{"compound": "triclinic C18H16MnN5O4", "space_group": "P-1", "method": "r2SCAN+rVV10 and HSE06", "static k value": 5.0}
{"compound": "hambergite (Be2(BO3)(OH))", "method": "revPBE", "static k value": 4.8}
{"compound": "sodalite-type Na4Ga3Ge3O12Cl", "method": "r²SCAN", "static k value": 5.5}
{"compound": "Ba3LaScS6", "space_group": "R-3c", "method": "r2SCAN and r2SCAN+rVV10", "static k value": 14.7}
{"compound": "weberite-type La3NbO7", "space_group": "Pnma", "system": "biaxially strained by -1.2% in the (100) plane", "method": "r²SCAN", "static k value": 34.0}
{"compound": "tetragonal YLuTaAsO8", "space_group": "I-4m2", "method": "PBEsol", "static k value": 11.4}
{"compound": "cubic barium stannate", "method": "r²SCAN", "static k value": 18.3, "experiment": "static permittivity 20 (perovskite, ceramic)"}
{"compound": "orthorhombic Rb2K2SeS", "space_group": "Pmn21", "method": "PBEsol", "static k value": 8.9}
{"compound": "trigonal InGaSeS", "space_group": "P-3m1", "method": "r2SCAN and r2SCAN+rVV10", "static k value": 8.8}
{"compound": "K2Sn2O3", "space_group": "I213", "method": "r²SCAN", "static k value": 8.8}
{"compound": "Ba2Mn(BO3)2", "space_group": "C2/m", "method": "r2SCAN+U and HSE06", "static k value": 12.5}
{"compound": "trigonal CaTlSbCl6", "space_group": "P312", "method": "PBEsol", "static k value": 12.7}